Computed values

DFT-r2SCAN predicts that the LT-PtTiGe (100) surface (outermost layer TiGe, subsurface Pt, from the bulk band edges) has a surface EA of 3.35 eV.
DFT-r2SCAN gives the (11-20) surface of Ca3Au4 [R-3] (ending in 2 Au over Ca) a vacuum work function of 3.73 eV.